Simulation summary

molybdenum sulfide selenide (MoSeS) in P3m1 / optB86b-vdW / unit-cell volume: 230.4 Å³ / number of formula units Z: 4
ZnHfS2O in Cc / DFT (PBEsol) / volume of the unit cell (20 atoms): 342.0 Å³ / volume per atom: 17.10 Å³
Y3Mn4Ge4 in Immm / DFT (PBEsol) / conventional cell volume (22 atoms): 378.7 Å³
Cu3Au-type NbIr3 / DFT (PBE) / volume of the conventional unit cell: 60.16 Å³ / number of atoms in the cell: 4
CsCl-type AgBr in Pm-3m / DFT (r2SCAN) / unit cell volume (Z = 1): 45.34 Å³
NbMnCoIn intermetallic in F-43m / SevenNet-l3i5 (machine-learned potential) / unit cell volume: 236.1 Å³ / number of formula units Z: 4
Co2GeO5 in Pnnm / r2SCAN+U / unit cell volume: 370.6 Å³ / number of formula units Z: 4
strontium niobium tin oxide (Sr2NbSnO6) in P4/mmm / MACE-MPA-0 (machine-learned potential) / unit cell volume (Z = 1): 138.5 Å³
magnesium cadmium zinc sulfide (MgCdZnS3) in R3m / SevenNet-l3i5+D3(BJ) (machine-learned potential) / volume of the unit cell (hexagonal axes, 18 atoms): 400.5 Å³
GaAlIn2As2PSb in Pm / hybrid DFT (HSE06) / cell volume V: 211.5 Å³ / number of formula units Z: 1
C16H12N2O4PbS in P-1 / r2SCAN+rVV10 / unit cell volume (72 atoms): 719.3 Å³
InS in R3m / PBE+D3(BJ) / unit cell volume (hexagonal axes): 314.2 Å³ / number of atoms in the cell: 12
magnesium cadmium chloride (MgCd3Cl8) in R-3m / r2SCAN+rVV10 / unit cell volume (hexagonal axes): 866.5 Å³ / number of atoms in the cell: 36
Ag2Au3Sn2 intermetallic in P-1 / DFT (r2SCAN) / conventional cell volume: 140.5 Å³ / number of formula units Z: 1 / volume per atom: 20.07 Å³
AlGaN2 in P3m1 / PET-OMAD-S (machine-learned potential) / cell volume V: 87.43 Å³ / number of atoms in the cell: 8 / volume per atom: 10.93 Å³
BiNBr3 in F222 / DFT (r2SCAN) / volume of the conventional unit cell (80 atoms): 3310 Å³